In4PAs2Sb [P-4m2] by HSE06 -> unit cell volume 234.3 Å³, number of formula units Z 1